Calculated properties

r2SCAN gives Ba4SiCl4 (C2/m) a cell volume (Z = 2) of 727.4 Å³ and a volume per atom of 40.41 Å³.
PBEsol predicts that VAsSiO (Pmma) has a cell volume (8 atoms) of 107.4 Å³ and a volume per atom of 13.42 Å³.